{"formula": "TaPtGa", "sg": "P6₃/mmc", "xc": "optB88-vdW", "unit cell volume (Z = 2) [Å³]": 96.26, "volume per atom [Å³]": 16.04}
{"formula": "Pt₂SiGe", "sg": "Pmc2₁", "xc": "PBEsol", "unit cell volume [Å³]": 124.5, "number of formula units Z": 2}
{"formula": "Ba₂ScTaO₆", "sg": "Pmm2", "xc": "PBE", "unit cell volume [Å³]": 143.7, "number of formula units Z": 1}
{"formula": "CdZnAlIn₃O₈", "sg": "R3m", "xc": "optPBE-vdW", "unit cell volume (hexagonal axes) [Å³]": 547.5, "number of formula units Z": 3}